Calculations on hexagonal NV3 (P6_322) with r2SCAN+rVV10 yield a cell volume of 90.19 Å³, a number of atoms in the cell of 8 and a volume per atom of 11.27 Å³.

With SevenNet-l3i5 (machine-learned potential), we obtain for cubic Fe (Fm-3m) a cell volume (4 atoms) of 42.63 Å³.

With PBEsol+U, we obtain for orthorhombic Cd3HgS3Se (Amm2) a cell volume of 413.5 Å³ and a number of formula units Z of 2.

With DFT-LDA, we obtain for trigonal Br6CdCsSc (P312) a cell volume of 319.2 Å³ and a number of formula units Z of 1.

Calculations on 4H-Ag with GFN1-xTB (tight binding) yield a cell volume (4 atoms) of 75.68 Å³.

Calculations on monoclinic Be15O16Ru (Cm) with r2SCAN meta-GGA yield a cell volume (Z = 2) of 464.6 Å³.

With PET-OMat-S (machine-learned potential), we obtain for orthorhombic BCr a cell volume (8 atoms) of 66.65 Å³.

Calculations on tetragonal Ga3NiPd4Sr2 (P-4m2) with r2SCAN meta-GGA yield a cell volume (10 atoms) of 192.7 Å³.

With DFT-LDA, we obtain for trigonal As2CdSi (P3m1) a cell volume of 94.73 Å³ and a number of atoms in the cell of 4.

With PET-MAD-S 1.6 (machine-learned potential), we obtain for anti-NiAs-type NNb a cell volume (Z = 2) of 42.87 Å³.

Calculations on cubic Br6Rb3Sb (Fm-3m) with WC yield a cell volume (Z = 4) of 1628 Å³.

Calculations on rhombohedral O6PbTiY2 (R32) with GGA-PBEsol yield a cell volume (hexagonal axes) of 437.5 Å³, a number of atoms in the cell of 30 and a volume per atom of 14.58 Å³.

Calculations on CdHg3BeSTe4 (Pm) with r2SCAN meta-GGA yield a cell volume of 616.9 Å³ and a number of atoms in the cell of 20.

With GGA-PBE, we obtain for hexagonal Fe3SSe2 (P-6m2) a cell volume (12 atoms) of 182.6 Å³ and a volume per atom of 15.21 Å³.

With GGA-PBEsol, we obtain for α-cristobalite SiO2 (P41212) (remark: doubtful) a cell volume of 179.5 Å³ and a number of formula units Z of 4.

With r2SCAN+rVV10, we obtain for orthorhombic Cu2Se3Th (Cmc2_1) a cell volume of 496.3 Å³, a number of formula units Z of 4 and a volume per atom of 20.68 Å³.

With HSE03, we obtain for NbP2 (C2/m) a cell volume of 189.2 Å³ and a number of formula units Z of 4.

Calculations on double perovskite Ba2YBiO6 (Fm-3m) with DFT-LDA yield a cell volume (40 atoms) of 615.4 Å³ and a volume per atom of 15.38 Å³.

Calculations on tetragonal SSe4Zn5 (I4/mmm) with MACE-MPA-0 (machine-learned potential) yield a cell volume of 375.0 Å³ and a number of formula units Z of 2.

Calculations on monoclinic Cr5RbS8 (C2/m) with r2SCAN meta-GGA yield a cell volume (28 atoms) of 533.2 Å³.

Calculations on tetragonal Fe4Sb2Y (P4_2/mnm) with r2SCAN meta-GGA yield a cell volume (14 atoms) of 247.9 Å³.

Calculations on orthorhombic ISbZn (Cmcm) with r2SCAN+rVV10 yield a cell volume of 403.9 Å³ and a number of atoms in the cell of 12.

With MACE-MPA-0 (machine-learned potential), we obtain for tetragonal O5Sr3Ti (I4/mcm) a cell volume (Z = 4) of 566.3 Å³ and a volume per atom of 15.73 Å³.

Calculations on CdP2 (Pna21) with SevenNet-l3i5 (machine-learned potential) yield a cell volume of 288.3 Å³ and a number of formula units Z of 4.